First-principles data

Crystal	Space group	System	Method	Remark	Result	measured
K2Ir(IO3)6	R-3	-	r2SCAN meta-GGA	-	number of electrons in occupied 2p states per O atom 4.8; occupied O 2p band centre relative to the VBM -3.36 eV	-
CsVCl14	C2	-	HSE06 hybrid DFT	-	size of the largest magnetic moment inside any vanadium atomic sphere 0.79 μ_B; size of the largest magnetic moment inside any chlorine atomic sphere 0.14 μ_B	-
Pu2Cl3F2	C2/m	-	r2SCAN+U	-	magnetic moment 1.57 μB per atom	-
barium uranium neptunium oxide (Ba₃U₂NpO₉)	P-3m1, trigonal	-	r2SCAN+U	-	enthalpy of formation -3.39 eV per atom	-
Ca₄MgAl₂Si₃O₁₄	P1, triclinic	-	r2SCAN meta-GGA	-	hull distance 35 meV per atom; atomisation energy per atom 6.22 eV per atom; crystal density 3.00 g cm⁻³	Ca4MgAl2Si3O14 (melilite, P-421m): density 2.95 g/cm³
Ba₂MgIn₆ intermetallic	P-3m1, trigonal	(0001) surface plane, Ba-terminated, with 3 In beneath	r2SCAN meta-GGA	-	vacuum work function 2.28 eV	-
C₆H₆N₂O₅	P-1, triclinic	-	r2SCAN+rVV10	-	DOS effective mass m_d* of the conduction band 5.5 m_e; CB effective density of states at 300 K 3.2e+20 cm⁻³; energy separation between the two lowest conduction bands 0.07 eV; hole effective mass m_h* 50 m_e; hole DOS effective mass 23 m_e; effective valence band density of states (300 K) 2.7e+21 cm⁻³	-
strontium lanthanum selenide (SrLa₂Se₄)	I-42d, tetragonal	-	r2SCAN+rVV10	-	dimensionless Fröhlich parameter α (electrons) 1.51; large-polaron binding energy E_p (electrons) 37.7 meV; effective mass of the large electron polaron 0.805 m_e; mean longitudinal optical phonon energy ħω_LO 25 meV; ε_static (polaron model input) 18.7	-
Ba2GaO3Cl	P4/nmm	-	DFT (PBEsol)	-	θ_D^el 322.2 K	-
ZnGaAsS	R3m, rhombohedral	-	optB88-vdW	-	theoretical bandgap energy 0.77 eV	-
LaMg₅In₇ intermetallic	Imm2, orthorhombic	-	r2SCAN meta-GGA	metallic, and in good metals electrons carry most of the heat	Pugh's ductility index (B/G) 2.46; longitudinal elastic wave velocity (v_l) 3.62 km s⁻¹; v_t 1.86 km s⁻¹; average acoustic velocity 2.08 km s⁻¹; θ_Debye 213 K; κ_min 0.48 W m⁻¹ K⁻¹	-
potassium magnesium thorium telluride (K₂MgThTe₄)	P2/m, monoclinic	-	r2SCAN+rVV10	-	number of electrons in occupied 3p states per K atom 6.0; occupied K 3p band centre relative to the VBM -13.62 eV; number of electrons in occupied 6d states per Th atom 2.4; number of electrons in occupied 5f states per Th atom 0.6; occupied Th 5f band centre relative to the VBM -0.92 eV; number of electrons in occupied 5s states per Te atom 1.8	-
IrPtZn₆ intermetallic	Pmm2, orthorhombic	-	r2SCAN meta-GGA	-	interband contribution to ε_2 at 3 eV 12; interband contribution to ε_2 at 5 eV 8.4	-
lithium germanide (LiGe)	I4₁/a, tetragonal	-	HSE06+SOC	-	intrinsic conductivity per unit relaxation time (σ/τ) at T = 300 K 20 ×10¹⁸ per Ω m s; intrinsic conductivity per unit relaxation time (σ/τ) at T = 600 K 24 ×10¹⁸ per Ω m s; intrinsic conductivity per unit relaxation time (σ/τ) at T = 900 K 30 ×10¹⁸ per Ω m s	-
platinum lead silicide (Pt₅PbSi)	P4/mmm, tetragonal	-	HSE06+SOC	-	intrinsic conductivity per unit relaxation time (σ/τ) at T = 300 K 140 ×10¹⁸ per Ω m s; intrinsic conductivity per unit relaxation time (σ/τ) at T = 600 K 140 ×10¹⁸ per Ω m s; intrinsic conductivity per unit relaxation time (σ/τ) at T = 900 K 150 ×10¹⁸ per Ω m s	-
CuGaAl₄ intermetallic	I4₁/amd, tetragonal	-	r2SCAN meta-GGA	-	PDOS(E_F) of copper 3d orbitals per eV per atom of Cu 0.075; PDOS(E_F) of gallium 4s orbitals per eV per atom of Ga 0.041; PDOS(E_F) of gallium 4p orbitals per eV per atom of Ga 0.20; PDOS(E_F) of aluminum 3p orbitals per eV per atom of Al 0.17	-
sodium scandium selenide (NaSc₃Se₄)	R-3m, rhombohedral	-	r2SCAN meta-GGA	-	shear modulus of elasticity 35 GPa; tensile modulus 89 GPa	-
Cs₂K₂BeBi₂ intermetallic	R-3m, rhombohedral	-	r2SCAN meta-GGA	-	m_h* (harmonic average over directions) 1.322 m_e	-
calcium iridium germanide (Ca₂Ir₃Ge₅)	Ibam, orthorhombic	-	r2SCAN meta-GGA	-	density of states at the Fermi energy 0.34 per eV per atom	-
SrV4O9	P4/n	at 600 K	r2SCAN+U	-	v_median of heat carriers along the axis of smallest κ 1.9 km s⁻¹; median lifetime of heat-carrying phonons along the direction of lowest thermal conductivity 4.0 ps	-
zinc-blende BN(100)/tetragonal Ba₂CaWO₆(001) interface	-	-	r2SCAN+rVV10	-	work of separation W_sep 2.32 J/m^2; shortest distance across the interface 1.38 angstrom; interface dipole potential step ΔV 2.36 eV	-
Sc2SeS	R3m	-	r2SCAN meta-GGA	-	theoretical bandgap energy 0.00 eV	-
KSbSeS	C2	-	r2SCAN+rVV10	-	CBM effective mass 0.51 m_e	-
RbTi₂(PO₄)₃	R-3c, rhombohedral	-	PBE0	-	theoretical min. direct gap 5.27 eV	-